DFT results

formula & space group & theory & volume of the conventional unit cell [Å³] & number of formula units Z \\
\hline
Ca12N4AsP3 & Pm & DFT (PBEsol) & 409.5 & 1 \\